Calculated properties

compound	symmetry	method	net magnetic moment [μB per formula unit]
Rb2Zn3S4	Ibam	r²SCAN	0.00